DFT results

formula	symmetry	theory	result
NiAlSb	F-43m	PBEsol	unit cell volume 205.7 Å³; number of formula units Z 4
alpha-SrSiO3	C2/c	BLYP	unit cell volume (Z = 12) 945.0 Å³
In3GaPSb2As	No. 25	PBEsol	unit cell volume 232.8 Å³; number of formula units Z 1
In3GaNSb3	No. 6	HSEsol	unit cell volume (Z = 1) 214.7 Å³; volume per atom 26.83 Å³